DFT results

With DFT (PBEsol), we obtain for InB3P4 in I-42m, #121 a mass density of 3.933 g cm⁻³, an avg. NN distance rNN of 2.047 angstrom, a unit-cell parameter a of 4.878 angstrom, a c-axis length of 9.621 angstrom and a mean B-site bond distance (CN = 4) of 2.023 angstrom. Calculations on OsBr4 (osmium bromide) in Cmmm, #65 with DFT (r2SCAN) yield a mass density of 5.70 g cm⁻³ and an energy of cohesion of 2.94 eV per atom. With r²SCAN+rVV10, we obtain for cubic double perovskite Pb2ScTaO6 a mass density of 9.18 g cm⁻³, an energy above the convex hull of competing phases of 23 meV/atom and an energy of cohesion of 6.22 eV per atom. Calculations on Ba5Co5O14 (barium cobalt oxide) in P-3m1, #164 with r²SCAN+U yield a mass density of 6.06 g cm⁻³ and an energy above the convex hull of competing phases of 1 meV/atom. Calculations on NaGeNbO5 in Cc, #9 with DFT (r2SCAN) yield a mass density of 4.32 g cm⁻³, an energy above the convex hull of competing phases of -6 meV/atom and an energy of cohesion of 5.60 eV per atom. With DFT (r2SCAN), we obtain for L12 TiPt3 a mass density of 17.44 g cm⁻³, an energy above the convex hull of competing phases of -63 meV/atom, an energy of cohesion of 6.35 eV per atom and a density of states at the Fermi energy of 0.25 per eV per atom. Calculations on Cs3MnS4 (cesium manganese sulfide) in P-42_1c, #114 with DFT (PBE) yield a mass density of 3.30 g cm⁻³, an energy above the convex hull of competing phases of 19 meV/atom and an energy of cohesion of 3.23 eV per atom. Calculations on Ta2IrB2 (tantalum iridium boride) in Cmmm, #65 (without spin polarization) with DFT (PBE) yield a mass density of 15.87 g cm⁻³, an energy of cohesion of 7.93 eV per atom and a density of states at the Fermi energy of 0.43 per eV per atom. Calculations on TeCl4 in P4_12_12, #92 with r²SCAN+rVV10 yield a mass density of 2.84 g cm⁻³, an energy above the convex hull of competing phases of 42 meV/atom and an energy of cohesion of 2.31 eV per atom. As measured, TeCl4 (C2/c) has a density of 3 g/cm³ (298 K) and a cohesive energy of 2.11 eV per atom (heats of formation). With r²SCAN+rVV10, we obtain for RbW2SbO8 in P2/c a mass density of 6.10 g cm⁻³, an energy above the convex hull of competing phases of 84 meV/atom and an energy of cohesion of 5.73 eV per atom. With r²SCAN+rVV10, we obtain for Cs2NaAuF6 (cesium sodium gold fluoride) in P4/mmm, #123 a mass density of 5.60 g cm⁻³ and an energy of cohesion of 3.53 eV per atom. Calculations on BaRhSbF in P4/nmm, #129 (without spin polarization) with DFT (r2SCAN) yield a mass density of 6.88 g cm⁻³, an energy of cohesion of 4.80 eV per atom and a density of states at the Fermi energy of 0.613 per eV per atom. With DFT (PBEsol), we obtain for AlBSbP in I2_12_12_1, #24 a mass density of 4.165 g cm⁻³, an avg. NN distance rNN of 2.187 angstrom, a unit-cell parameter a of 5.220 angstrom, a unit-cell parameter b of 5.288 angstrom, a c-axis length of 11.01 angstrom and an avg. distance from Sb to its 4 NNs of 2.482 angstrom. With rev-vdW-DF2, we obtain for GaSeCl in Pnnm, #58 a mass density of 4.00 g cm⁻³ and an energy above the convex hull of competing phases of -46 meV/atom. When GaSeCl (phase not stated) is measured, the density is 3.54 g/cm³. Calculations on LiMnP (lithium manganese phosphide) in P4_222, #93 with r²SCAN+rVV10 yield a mass density of 3.23 g cm⁻³, an energy above the convex hull of competing phases of 30 meV/atom and an energy of cohesion of 3.60 eV per atom. As measured, LiMnP (LiMnP type, P4/nmm) has a density of 3.05 g/cm³ (measured density). Calculations on YAuS2 (yttrium gold sulfide) in R-3m, #166 with DFT (r2SCAN) yield a mass density of 5.44 g cm⁻³, an energy above the convex hull of competing phases of 48 meV/atom and an energy of cohesion of 4.86 eV per atom. With r²SCAN+rVV10, we obtain for KSrP (potassium strontium phosphide) in P-62m, #189 a mass density of 2.93 g cm⁻³ and an energy of cohesion of 2.90 eV per atom. With DFT (r2SCAN), we obtain for LiRhAl2 intermetallic in Fm-3m, #225 a mass density of 5.05 g cm⁻³, an energy of cohesion of 4.29 eV per atom and a density of states at the Fermi energy of 0.35 per eV per atom. With r²SCAN+U, we obtain for Cr2TeO6 in P2_12_12, #18 a mass density of 5.80 g cm⁻³ and an energy above the convex hull of competing phases of 49 meV/atom. Calculations on Mn2FeGaO6 (manganese iron gallium oxide) in R3, #146 with r²SCAN+U yield a mass density of 5.48 g cm⁻³ and an energy above the convex hull of competing phases of 58 meV/atom. Calculations on LaB2C2 in P4/mbm, #127 with r²SCAN+rVV10 yield a mass density of 5.31 g cm⁻³, an energy above the convex hull of competing phases of -111 meV/atom, an energy of cohesion of 6.99 eV per atom and a density of states at the Fermi energy of 0.18 per eV per atom. With DFT (PBE), we obtain for Sc2Ni2SnTe (scandium nickel tin telluride) in R3m, #160 a mass density of 6.50 g cm⁻³ and an energy of cohesion of 4.69 eV per atom. With r²SCAN+rVV10, we obtain for KTa2AsS2 in P6_3/mmc, #194 a mass density of 7.91 g cm⁻³, an energy above the convex hull of competing phases of 30 meV/atom, an energy of cohesion of 5.58 eV per atom and a density of states at the Fermi energy of 0.13 per eV per atom. With DFT (PBE), we obtain for Er2CuSi3 (erbium copper silicide) in Fmmm, #69 a mass density of 7.30 g cm⁻³, an energy above the convex hull of competing phases of -44 meV/atom and a density of states at the Fermi energy of 0.27 per eV per atom. With DFT (r2SCAN), we obtain for Nb2MoCN2 in Amm2, #38 a mass density of 7.80 g cm⁻³, an energy above the convex hull of competing phases of 103 meV/atom, an energy of cohesion of 6.79 eV per atom and a density of states at the Fermi energy of 0.19 per eV per atom. Calculations on Li3Bi intermetallic in P6_3/mmc, #194 with DFT (r2SCAN) yield a mass density of 4.94 g cm⁻³ and an energy of cohesion of 2.29 eV per atom. Experiment gives Li3Bi (cubic, Fm-3m) a density of 5.03 g/cm³ (X-ray). Calculations on LiMgGaF6 (lithium magnesium gallium fluoride) in P-31c, #163 with DFT (PBE) yield a mass density of 3.66 g cm⁻³, an energy above the convex hull of competing phases of 0 meV/atom and an energy of cohesion of 4.41 eV per atom. Calculations on GdPtGe2 (gadolinium platinum germanide) in Immm, #71 with DFT (r2SCAN) yield a mass density of 10.57 g cm⁻³, an energy of cohesion of 5.29 eV per atom and a density of states at the Fermi energy of 0.27 per eV per atom. Calculations on W3Os intermetallic in Pm-3n, #223 with DFT (r2SCAN) yield a mass density of 19.81 g cm⁻³, an energy of cohesion of 7.94 eV per atom and a density of states at the Fermi energy of 0.847 per eV per atom. In experiments on W3Os (phase not stated), the density is 19.9 g/cm³ (approximate). With DFT (r2SCAN), we obtain for MoP4 (molybdenum phosphide) in C2/c, #15 a mass density of 4.48 g cm⁻³, an energy of cohesion of 4.23 eV per atom and a density of states at the Fermi energy of 0.06 per eV per atom. With DFT (r2SCAN), we obtain for Hf(AsO4)Cl in P4/nmm a mass density of 5.00 g cm⁻³, an energy above the convex hull of competing phases of 28 meV/atom and an energy of cohesion of 5.38 eV per atom. With DFT (r2SCAN), we obtain for thenardite (Na2SO4) a mass density of 2.70 g cm⁻³, an energy above the convex hull of competing phases of -144 meV/atom and an energy of cohesion of 4.32 eV per atom. When Na2SO4 (Fddd) is measured, the density is 2.67 g/cm³ (293 K) and the cohesive energy is 2877.2 kJ/mol (enthalpy of atomisation at 298 K).